Calculated properties

Compound  Symmetry  Method  Result
K2CoV2O7  P-421m  r2SCAN+U  volume of the unit cell 398.6 Å³; number of atoms in the cell 24
MoAgPt  Cmmm  DFT (LDA)  volume of the unit cell 181.7 Å³; number of formula units Z 4
Ti3S5Te  P31m  rVV10  volume of the unit cell 192.2 Å³; number of atoms in the cell 9; volume per atom 21.36 Å³
LaAl3  Cmcm  DFT-r2SCAN  volume of the unit cell 362.2 Å³; number of formula units Z 4; volume per atom 22.64 Å³
Nb3Ru4Al  R-3m  DFT-r2SCAN  volume of the unit cell (hexagonal axes, 24 atoms) 363.5 Å³; volume per atom 15.15 Å³
RbInS2  C2/c  DFT-HSE06  volume of the unit cell 1951 Å³; number of formula units Z 16
calcium zirconium oxide  P4mm  DFT-PBE  volume of the unit cell (5 atoms) 72.20 Å³
Sr3Ni4Zn4  I-43m  DFT-r2SCAN  volume of the unit cell 425.9 Å³; number of atoms in the cell 22; volume per atom 19.36 Å³
Hf3Si  Pm-3n  DFT-PBEsol  volume of the unit cell 152.2 Å³; number of atoms in the cell 8
Na3Sr9Ag2  P-3m1  DFT-r2SCAN  volume of the unit cell 696.6 Å³; number of formula units Z 1
BaAu3Si  I4mm  DFT-PBEsol  volume of the unit cell (10 atoms) 218.5 Å³
Zr4ON4  C2/m  DFT-r2SCAN  volume of the unit cell 238.1 Å³; number of formula units Z 2
cubic perovskite potassium trifluorozincate  -  revTPSS  volume of the unit cell 68.15 Å³; number of formula units Z 1
HfSH2  R3m  DFT-HSE06  volume of the unit cell (hexagonal axes) 131.0 Å³; number of formula units Z 3; volume per atom 10.92 Å³
ScGaAlN3  Cc  DFT-PBEsol  volume of the unit cell 284.8 Å³; number of atoms in the cell 24
InGaO3  R3c  MACE-MPA-0+D3(BJ) (machine-learned potential)  volume of the unit cell (hexagonal axes, Z = 6) 336.4 Å³
KH3Se2O8  P21/c  DFT-r2SCAN  volume of the unit cell (56 atoms) 765.5 Å³; volume per atom 13.67 Å³
BaSrNBr  R3m  DFT (LDA)  volume of the unit cell (hexagonal axes, 12 atoms) 298.0 Å³; volume per atom 24.84 Å³
IrPtSi2  P21/m  PET-MAD-S 1.6 (machine-learned potential)  volume of the unit cell (8 atoms) 117.9 Å³
Cs4Au6S5  P31m  DFT-r2SCAN  volume of the unit cell (15 atoms) 501.7 Å³
Mg6In2Al  P-62m  DFT-r2SCAN  volume of the unit cell (Z = 1) 196.7 Å³
AlIn3P3As  Pm  DFT (LDA)  volume of the unit cell 192.0 Å³; number of formula units Z 1; volume per atom 24.00 Å³
LaVI5O16  P21/c  BEEF-vdW  volume of the unit cell 1524 Å³; number of formula units Z 4
ordered Sn0.25Ge0.75Te  R3m  PET-MAD-S 1.6 (machine-learned potential)  volume of the unit cell (hexagonal axes, 24 atoms) 712.7 Å³
Ag4SnSb  P4/mmm  OFR2  volume of the unit cell (Z = 1) 118.6 Å³; volume per atom 19.77 Å³
NaTlWF6  P-31c  r2SCAN+U  volume of the unit cell (Z = 2) 334.8 Å³; volume per atom 18.60 Å³
In3N  Imm2  DFT (LDA)  volume of the unit cell 160.7 Å³; number of formula units Z 2
Sc2Co3Ir3B4  Cmmm  HSE03  volume of the unit cell 276.4 Å³; number of formula units Z 2
Hf3SiO8  Immm  DFT-PBE  volume of the unit cell 275.7 Å³; number of atoms in the cell 24
elemental chlorine  Cmce  HSE06+D3  volume of the unit cell 252.6 Å³; number of atoms in the cell 8
LaPt2Ge  P63/mmc  DFT-r2SCAN  volume of the unit cell 167.4 Å³; number of atoms in the cell 8
Hf2As  I4/mmm  DFT-PBEsol  volume of the unit cell 113.8 Å³; number of formula units Z 2